Cu3AuSb8 [C2/m, no. 12] by SevenNet-0 (machine-learned potential) (remark: doubtful: it relaxed to a cell whose proportions differ from the given one's by over 8%) => Debye temperature ΘD from the average sound velocity 142.9 K
RbSbTe2 [R3m, no. 160] by PBEsol => Debye temperature ΘD from the average sound velocity 168.1 K